Computed values

Within GGA-PBE, Li5Cu2O4(O2)2 (Pm) is found to have a cell volume of 158.4 Å³, a number of formula units Z of 1 and a volume per atom of 10.56 Å³.
Mg14Ti7O12N9 (P3m1) was studied in r2SCAN meta-GGA, where its conventional cell volume (42 atoms) equals 396.5 Å³ and its volume per atom equals 9.440 Å³.
Within GGA-PBEsol, the Mg-Zr-Pd compound MgZrPd2 (P4/mmm) is found to have a volume of the conventional unit cell (4 atoms) of 66.78 Å³.
Within MACE-MPA-0 (machine-learned potential), In2Al2PSb3 (Pmm2) is found to have a cell volume V of 240.7 Å³ and a number of formula units Z of 1.
Within r2SCAN+D3(BJ), the cesium magnesium silver telluride CsMgAgTe2 (Cmme) is found to have a volume of the unit cell (Z = 4) of 707.6 Å³.
BaSr2S3 (Immm) was studied in PBEsol+SOC, where its unit-cell volume equals 340.1 Å³, its number of atoms in the cell equals 12 and its volume per atom equals 28.34 Å³.
Within GGA-PBEsol, the Zr-Hg compound Zr5Hg (P4/mmm) is found to have a unit cell volume (Z = 1) of 130.5 Å³.
CaBeSbH (P3m1) was studied in LAK, where its cell volume (Z = 1) equals 71.03 Å³.
Within r2SCAN meta-GGA, antipolar orthorhombic zirconium dioxide is found to have a unit-cell volume (24 atoms) of 271.6 Å³.
Within HSE06 hybrid DFT, In6N2P3As (P3m1) is found to have a unit-cell volume (12 atoms) of 269.7 Å³ and a volume per atom of 22.47 Å³.
Ti4OS8Cl6 (C2/c) was studied in r2SCAN+rVV10, where its unit cell volume equals 1773 Å³ and its number of formula units Z equals 4.
the silver gold gallium oxide AgAuGa2O4 (R3m) was studied in r2SCAN meta-GGA, where its volume of the unit cell (hexagonal axes) equals 576.0 Å³, its number of atoms in the cell equals 48 and its volume per atom equals 12.00 Å³.
Sr6SnGeO2 (Fm-3m) was studied in HSE06 hybrid DFT, where its unit-cell volume equals 1062 Å³ and its number of formula units Z equals 4.
CaMgAgAuZn (C2221) was studied in BEEF-vdW, where its unit cell volume equals 450.6 Å³, its number of atoms in the cell equals 20 and its volume per atom equals 22.53 Å³.
Within r2SCAN meta-GGA, lithium disilicate (Pbcn) is found to have a cell volume V of 396.7 Å³ and a number of atoms in the cell of 36.
Hf2Se4BrCl3 (P1) was studied in rVV10, where its unit cell volume equals 260.8 Å³ and its number of formula units Z equals 1.